| crystal | space group | theory | result |
|---|---|---|---|
| HfNbP | Pnma | DFT-r2SCAN | shear modulus 108 GPa; Young's modulus 271 GPa; Poisson ratio 0.26; density 10 g/cm³; hydrostatic bulk modulus 186 GPa; universal anisotropy index 0.33 |
| rhombohedral Pt2Te2Se | R-3m | DFT-r2SCAN | shear modulus 20 GPa; Young's modulus 51 GPa |
| Mg3Hf2TiN6 | C2/m | DFT-r2SCAN | shear modulus 150 GPa; Young's modulus 361 GPa; Poisson ratio 0.20; density 7.23 g/cm³; hydrostatic bulk modulus 200 GPa; universal anisotropy index 0.50 |
| orthorhombic Rh2AgZn3 | Cmmm | DFT-r2SCAN | shear modulus 71.4 GPa; Young's modulus 187 GPa; Poisson ratio 0.31; density 10.2 g/cm³; hydrostatic bulk modulus 163 GPa; universal anisotropy index 0.57 |
| V2MnNi | Fm-3m | DFT-r2SCAN | shear modulus 42 GPa; Young's modulus 114 GPa |
| CaY4S6 | Cmcm | DFT-r2SCAN | shear modulus 38.5 GPa; Young's modulus 98.5 GPa; Poisson ratio 0.28; density 3.89 g/cm³; hydrostatic bulk modulus 73.9 GPa; universal anisotropy index 0.52 |
| trigonal V5Ge | P-3c1 | DFT-r2SCAN | shear modulus 76 GPa; Young's modulus 202 GPa |
| orthorhombic Eu2PdH4 | Pnma | DFT-r2SCAN | shear modulus 28.9 GPa; Young's modulus 73.8 GPa; Poisson ratio 0.28; density 7.24 g/cm³; hydrostatic bulk modulus 54.8 GPa; universal anisotropy index 0.15 |
| orthorhombic ScFeZn | Imma | DFT-r2SCAN | shear modulus 49.8 GPa; Young's modulus 127 GPa; Poisson ratio 0.28; density 5.86 g/cm³; hydrostatic bulk modulus 95.7 GPa; universal anisotropy index 0.35 |
| hexagonal Sm2Mn12P7 | P-6 | DFT-r2SCAN | shear modulus 74.9 GPa; Young's modulus 175 GPa; Poisson ratio 0.17; density 6.44 g/cm³; hydrostatic bulk modulus 88.7 GPa; universal anisotropy index 0.05 |
| orthorhombic Sr4MgSi2N6 | Fddd | DFT-r2SCAN | shear modulus 47.1 GPa; Young's modulus 121 GPa; Poisson ratio 0.29; density 4.27 g/cm³; hydrostatic bulk modulus 93.2 GPa; universal anisotropy index 1.0 |
| tetragonal Ti5Mn4Fe | P4/mmm | DFT-r2SCAN | shear modulus 62.7 GPa; Young's modulus 144 GPa; Poisson ratio 0.15; density 6.24 g/cm³; hydrostatic bulk modulus 67.2 GPa; universal anisotropy index 0.08 |
| η-W6Ni6C | - | DFT-r2SCAN | shear modulus 150 GPa; Young's modulus 387 GPa; Poisson ratio 0.29; density 15.3 g/cm³; hydrostatic bulk modulus 314 GPa; universal anisotropy index 0.03 |
| tetragonal Hf2WSi2 | P4/mbm | DFT-r2SCAN | shear modulus 126 GPa; Young's modulus 310 GPa |
| monoclinic NaBaFe2F9 | P21/c | r2SCAN+U | shear modulus 21.7 GPa; Young's modulus 57.3 GPa; Poisson ratio 0.32; density 4.22 g/cm³; hydrostatic bulk modulus 52.6 GPa; universal anisotropy index 0.28 |
| orthorhombic Sr2IrCuGa4 | Amm2 | DFT-r2SCAN | shear modulus 32.1 GPa; Young's modulus 82.1 GPa; Poisson ratio 0.28; density 7.00 g/cm³; hydrostatic bulk modulus 60.3 GPa; universal anisotropy index 0.73 |